Computed values

RbNaIn2Br8 in I-4m2 by r²SCAN+rVV10 -> number of 4p electrons per rubidium atom in filled states 6.0, centre of gravity of the occupied Rb 4p states with respect to the top of the valence band -8.65 eV, number of 5s electrons per indium atom in filled states 0.9, centre of gravity of the occupied In 5s states with respect to the top of the valence band -5.45 eV, number of 5p electrons per indium atom in filled states 1.4, number of 4p electrons per bromine atom in filled states 5.5
Pd2B in Pnnm by DFT-r2SCAN -> S11 at 0 K 14.3 1/TPa, S22 at 0 K 14.1 1/TPa, S33 at 0 K 6.16 1/TPa, S12 at 0 K -10.3 1/TPa, S13 at 0 K -1.80 1/TPa, S23 at 0 K -2.38 1/TPa
CoC8O4F4·4H2O in P-1 by r²SCAN+U+rVV10 -> magnetic moment on the cobalt atom 2.64 Bohr magnetons
Y8As4P3S in R-3m by DFT-r2SCAN -> volume-specific absorption cross-section σ_abs/V of a small sphere in H₂O (400–700 nm) 11 μm²/μm³, volume-specific absorption cross-section σ_abs/V of a small sphere in H₂O (700–1350 nm) 2.6 μm²/μm³
CaZrBi in P4/nmm by r²SCAN+rVV10 (remark: metallic, and in good metals electrons carry most of the heat) -> K/G 1.70, longitudinal speed of sound 3.98 km s⁻¹, shear wave velocity 2.28 km s⁻¹, mean sound velocity vm 2.54 km s⁻¹, Debye temperature 250 K, minimum lattice thermal conductivity 0.52 W/(m K)
Ca2Au6GeSi in Pmmn by DFT-r2SCAN -> modulus of the germanium nuclear quadrupole coupling e²Qq/h 19.5 MHz, Ge NQR frequency ν_NQR (highest line) 3.24 MHz, electric field gradient Vzz at Si 0.48 ×10²¹ V/m²
C5H5N3OS in P21/c by r²SCAN+rVV10 -> number of 2p electrons per carbon atom in filled states 2.5, centre of gravity of the occupied C 2p states with respect to the top of the valence band -5.22 eV, number of 1s electrons per hydrogen atom in filled states 0.6, centre of gravity of the occupied H 1s states with respect to the top of the valence band -6.25 eV, number of 2p electrons per oxygen atom in filled states 4.7, centre of gravity of the occupied O 2p states with respect to the top of the valence band -4.99 eV
ScPt4 in Imma by DFT-r2SCAN -> density of states at the Fermi energy including spin-orbit interaction 0.63 per eV per atom, binding energy per atom relative to free atoms (SOC included) 5.73 eV atom⁻¹
RbBS3 in P21/c by r²SCAN+rVV10 -> shear modulus μ 11 GPa, Young's modulus 29 GPa
Zr6NiAs2 in P-62m, (10-10)-oriented surface, Zr termination above As by DFT-r2SCAN -> azimuthally averaged tensile surface stress -0.1 N/m
hexagonal K2GeF6 in P63mc by DFT-r2SCAN -> phonon free energy at 50 K 50 meV/atom, phonon free energy at 100 K 46 meV/atom, phonon free energy at 200 K 31 meV/atom, phonon free energy at 298 K 6 meV/atom, phonon free energy at 600 K -107 meV/atom, phonon free energy at 1000 K -315 meV/atom
RhPd5Pt4 in C2/m by DFT-r2SCAN -> N_4d(EF) of Rh in states/(eV·Rh atom) 1.55, N_4d(EF) of Pd in states/(eV·Pd atom) 1.20, N_5d(EF) of Pt in states/(eV·Pt atom) 1.32
ordered InTe0.5Se0.5, ultrathin sheet by vdW-DF-cx -> theoretical minimum direct energy gap 1.247 eV
Ba2AlTe4 in P21/m, Br incorporated on the Te sublattice (site 1 of 3), 1/16 substitution by DFT-PBEsol (remark: doubtful) -> DOS within ~0.4 eV of EF 0.115 states/eV per atom
TlTc2O8 in P-1 by r²SCAN+rVV10 -> magnetic moment per atom 0.00 μB per atom
Mg5ZnO6 in C2/m, Mg-on-Zn antisite, at the defect's most favorable μ limit by r²SCAN with HSE06 band edges (remark: Its formation energy is below zero at every Fermi level, so either the crystal takes up this defect in bulk, or a competing phase that would limit it isn't listed) -> E_form (EF at midgap) -0.27 eV